Calculated properties

With GW (G0W0 from PBEsol), we obtain for AuCu (space group Pm-3m) a N(E) within ~0.2 eV of E$_F$ of 0.285 states/eV per atom and an average Fermi velocity of 12.76 10⁵ m/s.

Calculations on D022 TaPd$_3$ (space group I4/mmm, No. 139) ((110) in-plane biaxial strain of +1%, no out-of-plane cell relaxation) with BLYP yield a N(E) within ~0.2 eV of E$_F$ of 0.404 states/eV per atom and an average Fermi velocity of 5.038 10⁵ m/s.

Calculations on HfSTe (space group Aem2, No. 39) (+6.75% [001]/[010] shear strain) with rev-vdW-DF2 yield a N(E) within ~0.2 eV of E$_F$ of 0.252 states/eV per atom, an E$_{strain}$ of 14.03 meV atom⁻¹ and a τ of 2.426 GPa.

Calculations on CrRu$_2$Ir$_6$ (space group C2/m, No. 12) ((001) in-plane biaxial strain of -0.8%) with PBEsol yield a N(E) within ~0.2 eV of E$_F$ of 0.885 states/eV per atom, an E$_{strain}$ of 4.233 meV atom⁻¹ and a direction-averaged in-plane stress σ$_{ip}$ (positive for tension) of -6.334 GPa.